First-principles data

## Cu1 La1 Si1 in P63/mmc, No. 194
PBE results
magnetic moment: 0.00 μB/formula unit

## Mn2Co4GaSn in R-3m
LDA results
magnetic moment per formula unit: 9.21 μB

## Ag6 Al1 Ti1 in Pmm2, No. 25
PBEsol results
total magnetic moment per formula unit: 0.44 μB

## Pt5 S4 in P21/c, No. 14
r2SCAN results
net moment: 0.00 μB/formula unit

## K2Zn6O7 in P42/mnm
r²SCAN+rVV10 results
magnetic moment: 0.00 μB/formula unit

## Cl1 I5 Rb2 U1 in I4mm, No. 107
r²SCAN+U results
total magnetic moment: 0.00 μB per formula unit

## Al2 S4 Zn1 in Pc, No. 7
r²SCANh results
total spin moment: 0.00 μB/formula unit

## Se3 Zr1 in P21/m, No. 11
rev-vdW-DF2 results
magnetic moment: 0.00 μB/formula unit

## Al1 Au1 O5 Y2 in P31m, No. 157
r2SCAN results
total spin moment: 0.00 μB per formula unit

## La2 Sb1 Sn1 Te2 in P-4m2, No. 115
r²SCAN+rVV10 results
total spin moment: 0.00 μB/formula unit

## Mo1 Re1 Te4 in P-6m2, No. 187
PBE results
remark: another spin order may be lower
net moment per formula unit: 0.60 μB

## Mn1 Rb2 Te2 in Ibam, No. 72
r²SCAN+rVV10 results
total spin moment per formula unit: 0.00 μB

## Hf1 O4 V1 in Cmmm, No. 65
AM05 results
remark: other calculations of this phase find no net moment
net magnetic moment: 1.00 μB/formula unit

## L21 LuCu2In
r2SCAN results
net moment per formula unit: 0.00 μB

## As4 Sr3 Zn2 in C2/m, No. 12
r2SCAN results
net magnetic moment: 0.00 μB per formula unit

## Al2 Fe2 In1 Mn1 in I4/mmm, No. 139
PBEsol results
remark: another spin order may be lower
magnetic moment per formula unit: 4.33 μB